Computed values

Within r2SCAN, TaFeB [P6̄2m] is found to have a maximum phonon frequency of 635 cm⁻¹, a DOS-weighted average phonon frequency ωav of 320 cm⁻¹, a Debye temperature ΘD based on the mean phonon frequency ⟨ω⟩ of 613 K, a largest phonon band gap of 153 cm⁻¹, an E_ZPE of 59.4 meV per atom and a cv at 298 K of 0.243 J g⁻¹ K⁻¹.
Within r2SCAN, AlVO4 [P-1] is found to have a maximum phonon frequency of 1083 cm⁻¹, a highest zone-centre LO frequency of 1083 cm⁻¹, a DOS-weighted average phonon frequency ωav of 458 cm⁻¹, a Debye temperature ΘD based on the mean phonon frequency ⟨ω⟩ of 879 K, a largest phonon band gap of 23 cm⁻¹ and an E_ZPE of 85.2 meV per atom.
Within r2SCAN+U, Ba₂Zn₂Ga₂Cr₇Sn₂O₂₂ [P3̄m1] (remark: may be too low, without LO-TO splitting) is found to have a maximum phonon frequency of 754 cm⁻¹.
Cu2ZnF8 [P21/c] was studied in r2SCAN, where its maximum phonon frequency equals 698 cm⁻¹, its DOS-weighted average phonon frequency ωav equals 297 cm⁻¹, its Debye temperature ΘD based on the mean phonon frequency ⟨ω⟩ equals 571 K, its largest phonon band gap equals 128 cm⁻¹, its E_ZPE equals 55.3 meV per atom and its cv at 298 K equals 0.651 J g⁻¹ K⁻¹.